According to r2SCAN, Ga3AlO6 (R3) has a total magnetization of 0.00 μB per formula unit. According to PBEsol+SOC, Ni5Fe2Cr (I4/mmm) (remark: doubtful) has a total magnetization of 5.16 μB per formula unit. According to r2SCAN+U, LiNbO3-type MgGeO3 has a total magnetization of 0.00 μB per formula unit. According to r2SCAN+rVV10, CrRb2Br4 (Cmce) (remark: the magnetic order is undecided) has a total magnetization of 4.00 μB per formula unit. According to HSE06, WO3 (P6cc) has a total magnetization of 0.00 μB per formula unit. According to r2SCAN, Nb3ZrC4 (Pm-3m) has a total magnetization of 0.00 μB per formula unit. According to BLYP, marcasite CrSb2 (remark: in its own antiferromagnetic order) has a total magnetization of 0.00 μB per formula unit. At the r2SCANh level, CaHgTi2O6 (Ama2) shows a total magnetization of 0.00 μB per formula unit. At the r2SCAN level, Zn14Ni9Y6 (Fm-3m) shows a total magnetization of 0.00 μB per formula unit. At the r2SCAN level, Ti12Li8B32F (P-6m2) shows a total magnetization of 0.00 μB per formula unit. According to LAK, Na2ScTiSe4 (P2/m) (remark: another spin order may be lower) has a total magnetization of 1.00 μB per formula unit. At the r2SCAN level, Mg2TeI2 (Ibam) shows a total magnetization of 0.00 μB per formula unit. At the r2SCAN level, FeK2Ge2O6 (C2221) (remark: another spin order may be lower) shows a total magnetization of 4.00 μB per formula unit. At the r2SCAN level, B2 AlRu (Pm-3m) shows a total magnetization of 0.00 μB per formula unit. At the r2SCAN level, Cu2KS2 (Pnnm) shows a total magnetization of 0.00 μB per formula unit. According to r2SCAN+rVV10, Rb2Cs7Te10 (P2/m) has a total magnetization of 0.00 μB per formula unit. At the PBE+U level, K2Ti6V2O17 (C2/m) (remark: another spin order may be lower) shows a total magnetization of 2.00 μB per formula unit. According to r2SCAN, Pt4RbSi3 (P4/mmm) has a total magnetization of 0.00 μB per formula unit. At the r2SCAN+rVV10 level, AgLu2NaO4 (P-3m1) shows a total magnetization of 0.00 μB per formula unit. According to PBE, Mn2FeCuO6 (R3) (remark: another spin order may be lower) has a total magnetization of 1.0 μB per formula unit. At the r2SCAN level, Mn3SnO (R-3m) shows a total magnetization of 0.00 μB per formula unit. According to HSE06, tetragonal YNbO4 (I41/a) has a total magnetization of 0.00 μB per formula unit. At the rev-vdW-DF2 level, GaCs2SbBr6 (R-3) shows a total magnetization of 0.00 μB per formula unit. At the r2SCAN level, Be4Na2O5 (Cm) shows a total magnetization of 0.00 μB per formula unit. At the r2SCAN level, Ca3YZr2N6 (C2/m) shows a total magnetization of 0.00 μB per formula unit. At the r2SCAN level, G-La2Si2O7 (P21/c) shows a total magnetization of 0.00 μB per formula unit. According to r2SCAN, ZrHf2N2 (R-3m) has a total magnetization of 0.00 μB per formula unit. At the r2SCAN level, cubic MoC (Fm-3m) shows a total magnetization of 0.00 μB per formula unit. At the r2SCAN+rVV10 level, AlGaIn2P4 (Pc) shows a total magnetization of 0.00 μB per formula unit. According to r2SCAN, Pt2LuO4 (I41/a) has a total magnetization of 0.00 μB per formula unit. At the r2SCAN+rVV10 level, AuLaN (C2/m) shows a total magnetization of 0.00 μB per formula unit. According to r2SCAN+rVV10, Re2AgO8 (P-1) has a total magnetization of 1.00 μB per formula unit.